| formula | space group | system | theory | lowest optically allowed excitonic transition energy [eV] |
|---|---|---|---|---|
| CoAsO4 | C2/m | at 2 GPa | G0W0+BSE | 2.627 |